First-principles data

monoclinic RuPSe (P21/c) by r²SCAN => electron Frohlich coupling 0.339, electron polaron binding 15 meV, electron polaron mass 1.3 m_e, hole Frohlich coupling 0.237, hole polaron binding 10 meV, hole polaron mass 0.63 m_e
monoclinic dicesium oxalate (Cs2C2O4) (P21/c) by r²SCAN => electron Frohlich coupling 10.8, mean longitudinal polar phonon 25 meV
monoclinic NbSeCl3 (P2/c) by r2SCAN+rVV10 and r2SCAN => electron Frohlich coupling 1.90, electron polaron binding 51 meV, electron polaron mass 2.4 m_e, hole Frohlich coupling 1.88, hole polaron binding 51 meV, hole polaron mass 2.5 m_e
SrAlH5 (Pbcm) by r²SCAN => electron Frohlich coupling 1.79, electron polaron binding 176 meV, electron polaron mass 0.98 m_e, hole Frohlich coupling 1.68, hole polaron binding 163 meV, hole polaron mass 0.87 m_e
AgAlS2 (Pna21) by r²SCAN => electron Frohlich coupling 0.552, electron polaron binding 24 meV, electron polaron mass 0.27 m_e, mean longitudinal polar phonon 43 meV
trigonal SrAg2Te2 (P-3m1) by r2SCAN+rVV10 and r2SCAN => electron Frohlich coupling 0.496, electron polaron binding 9.2 meV, electron polaron mass 0.15 m_e, hole Frohlich coupling 0.847, hole polaron binding 16 meV, hole polaron mass 0.49 m_e
orthorhombic zinc germanium dinitride by r²SCAN => electron Frohlich coupling 0.470, electron polaron binding 40 meV, electron polaron mass 0.22 m_e, hole Frohlich coupling 1.30, hole polaron binding 112 meV, hole polaron mass 1.9 m_e
inverse spinel MgGa2O4 (Imma) by r²SCAN => electron Frohlich coupling 1.26, electron polaron binding 102 meV, electron polaron mass 0.36 m_e, hole Frohlich coupling 3.94, hole polaron binding 336 meV, mean longitudinal polar phonon 80 meV
CdCl2-type cadmium dibromide (R-3m) by r2SCAN+rVV10 and r2SCAN => electron Frohlich coupling 1.65, electron polaron binding 35 meV, electron polaron mass 0.38 m_e, mean longitudinal polar phonon 20 meV
rhombohedral ScInS2 (R-3m) by r²SCAN => electron Frohlich coupling 2.06, electron polaron binding 53 meV, electron polaron mass 1.3 m_e, hole Frohlich coupling 1.31, hole polaron binding 34 meV, hole polaron mass 0.40 m_e
tetragonal Ca3Ga2O6 (I4/mmm) by r²SCAN => electron Frohlich coupling 2.52, electron polaron binding 144 meV, electron polaron mass 0.72 m_e, hole Frohlich coupling 4.58, hole polaron binding 272 meV, mean longitudinal polar phonon 55 meV
monoclinic NaP4N7 (C2/c) by r²SCAN => electron Frohlich coupling 1.70, electron polaron binding 172 meV, electron polaron mass 1.4 m_e, hole Frohlich coupling 2.84, hole polaron binding 293 meV
TaPtAl (F-43m) by r²SCAN => electron Frohlich coupling 0.126, electron polaron binding 3.5 meV, electron polaron mass 0.19 m_e, hole Frohlich coupling 0.179, hole polaron binding 4.9 meV
trigonal yttrium oxyselenide (Y2O2Se) (P-3m1) by r²SCAN => electron Frohlich coupling 1.61, electron polaron binding 89 meV, electron polaron mass 0.88 m_e, hole Frohlich coupling 1.96, hole polaron binding 109 meV, hole polaron mass 1.3 m_e
tetragonal BaNd2PdO5 (P4/mbm) by r²SCAN => electron Frohlich coupling 4.96, electron polaron binding 254 meV, mean longitudinal polar phonon 47 meV
trigonal scandium oxysulphide (Sc2O2S) (P-3m1) by r²SCAN => electron Frohlich coupling 1.51, electron polaron binding 105 meV, electron polaron mass 1.1 m_e, hole Frohlich coupling 1.73, hole polaron binding 120 meV